DFT results

- La2Fe3IrGe4 (P-4m2): r2SCAN energy above hull 64 meV/atom, cohesive energy 4.99 eV/atom, states at Fermi level 0.39 per eV per atom, unenhanced Sommerfeld coefficient 9.3 mJ/(mol K²), density 8.33 g/cm³, formation energy with spin-orbit coupling -0.538 eV/atom
- Hf3AuIn2 (P4/mmm): r2SCAN energy above hull 43 meV/atom, cohesive energy 4.88 eV/atom, states at Fermi level 0.55 per eV per atom, unenhanced Sommerfeld coefficient 7.74 mJ/(mol K²), density 12.96 g/cm³, formation energy with spin-orbit coupling -0.342 eV/atom